DFT results

## alpha-magnesium pyrovanadate, magnesium-site cobalt, 4e Wyckoff site, (x, y, z) = (0.15, 0.12, 0.46)
r2SCAN with HSE06 band edges results
(2+/1+) level's depth below the conduction band minimum: 4.11 eV
(1+/0) level relative to the valence band maximum: 2.13 eV
(1+/0) level's depth below the conduction band minimum: 2.65 eV
(0/1−) level relative to the valence band maximum: 4.01 eV